DFT results

Crystal & Space group & Method & Result \\
\hline
LaRu3Si2 & P6/mmm & DFT (r2SCAN) & cell volume (6 atoms) 100.3 Å³ \\
rhombohedral KNbO3 & R3m & hybrid DFT (HSE06) & cell volume (hexagonal axes) 194.5 Å³; number of formula units Z 3; volume per atom 12.96 Å³ \\
GaAl$_2$PSb$_2$ & Cm & DFT (r2SCAN) & cell volume (12 atoms) 311.6 Å³ \\
potassium copper titanium sulfide (KCuTiS$_3$) & Cmcm & DFT (r2SCAN) & cell volume (24 atoms) 482.2 Å³; volume per atom 20.09 Å³ \\
Li$_3$Ag intermetallic & Fm$\bar{3}$m & DFT-PBE & cell volume (Z = 4) 261.0 Å³ \\
Ca$_4$Si$_6$BC & R3 & DFT-PBE & cell volume (hexagonal axes, Z = 3) 660.1 Å³; volume per atom 18.34 Å³ \\
InAlPSb & P3m1 & PET-MAD-S 1.6 (machine-learned potential) & cell volume 108.8 Å³; number of formula units Z 1 \\
SnSi$_3$O$_8$ & C2/m & DFT-PBEsol & cell volume 215.8 Å³; number of formula units Z 2; volume per atom 8.991 Å³ \\